{"formula": "tetragonal Mo₂Pd₉Cu", "sg": "#123", "xc": "r2SCAN", "E above hull [meV per atom]": 59, "cohesion energy [eV/atom]": 4.37, "density of states at the Fermi energy [per eV per atom]": 0.53, "γ_band [mJ/(mol K²)]": 15.0, "mass per unit volume [g/cm3]": 11.42}